Calculated properties

Formula; Space group; Functional; Electron mass (along b) [m_e]; Electron mass (at 7° from a) [m_e]; Electron mass (at 7° from the normal to the ab plane) [m_e]
LaAuSnTe3; P2_1/m; r2SCAN+rVV10; 0.24; 0.26; 0.59